Simulation summary

At the DFT-r2SCAN level, orthorhombic YCuSnSe₂S (Cmcm, no. 63) (remark: has imaginary modes) shows a most imaginary phonon frequency of -62 cm-1, a highest phonon frequency of 288 cm-1 and a highest longitudinal phonon frequency at gamma of 287 cm-1.